ZrO(SeO4) (C2/c)
functional: r2SCAN
unit cell volume: 415.2 Å³
number of atoms in the cell: 28
volume per atom: 14.83 Å³

wurtzite GaSb (P63mc)
functional: LDA
cell volume (4 atoms): 110.3 Å³